Q: What does DFT (r2SCAN) give for Sr2Pd4Sb3P (P-4m2)?
A: The formation energy relative to the convex hull is 48 meV atom⁻¹, the crystal binding energy relative to isolated atoms is 3.90 eV per atom, the total density of states (TDOS) at E_F is 0.45 per eV per atom, the Sommerfeld parameter γ from the bare DOS at E_F is 10.5 mJ/(mol K²), the ρ is 7.44 g/cm³ and the DFT+SOC formation energy is -0.797 eV per atom.

Q: What does DFT (r2SCAN) give for Ti2V2Co (I4/mmm)?
A: The formation energy relative to the convex hull is 18 meV atom⁻¹, the crystal binding energy relative to isolated atoms is 4.84 eV per atom, the total density of states (TDOS) at E_F is 1.08 per eV per atom, the Sommerfeld parameter γ from the bare DOS at E_F is 12.70 mJ/(mol K²) and the ρ is 6.12 g/cm³.

Task: estimate the DFT (r2SCAN) result for VAlGe (P3_212).
Answer: formation energy relative to the convex hull 68 meV atom⁻¹, crystal binding energy relative to isolated atoms 4.28 eV per atom, total density of states (TDOS) at E_F 0.41 per eV per atom, Sommerfeld parameter γ from the bare DOS at E_F 2.94 mJ/(mol K²) and ρ 5.72 g/cm³

Task: estimate the DFT (r2SCAN) result for Mn3Rh4Al (Pmmm).
Answer: formation energy relative to the convex hull 0.0 meV atom⁻¹, crystal binding energy relative to isolated atoms 5.02 eV per atom, total density of states (TDOS) at E_F 0.47 per eV per atom, Sommerfeld parameter γ from the bare DOS at E_F 8.80 mJ/(mol K²) and ρ 9.09 g/cm³

Q: What does DFT (r2SCAN) give for La2Zn3Al (Imm2)?
A: The formation energy relative to the convex hull is 57 meV atom⁻¹, the crystal binding energy relative to isolated atoms is 3.03 eV per atom, the total density of states (TDOS) at E_F is 0.82 per eV per atom, the Sommerfeld parameter γ from the bare DOS at E_F is 11.58 mJ/(mol K²) and the ρ is 5.73 g/cm³.

Q: What does DFT (r2SCAN) give for Au6Ge2Sb (C2/m)?
A: The formation energy relative to the convex hull is 89 meV atom⁻¹, the crystal binding energy relative to isolated atoms is 3.35 eV per atom, the total density of states (TDOS) at E_F is 0.35 per eV per atom, the Sommerfeld parameter γ from the bare DOS at E_F is 7.47 mJ/(mol K²), the ρ is 13.4 g/cm³ and the DFT+SOC formation energy is 0.075 eV per atom.

Q: What does r2SCAN+rVV10 give for BaCaNiGa (R3m)?
A: The formation energy relative to the convex hull is 90 meV atom⁻¹, the crystal binding energy relative to isolated atoms is 3.35 eV per atom, the total density of states (TDOS) at E_F is 0.93 per eV per atom, the Sommerfeld parameter γ from the bare DOS at E_F is 8.76 mJ/(mol K²) and the ρ is 4.12 g/cm³.

Q: What does DFT (r2SCAN) give for BaLaAu2 (P4/mmm)?
A: The formation energy relative to the convex hull is 33 meV atom⁻¹, the crystal binding energy relative to isolated atoms is 4.01 eV per atom, the total density of states (TDOS) at E_F is 0.92 per eV per atom, the Sommerfeld parameter γ from the bare DOS at E_F is 8.72 mJ/(mol K²), the ρ is 9.47 g/cm³ and the DFT+SOC formation energy is -0.821 eV per atom.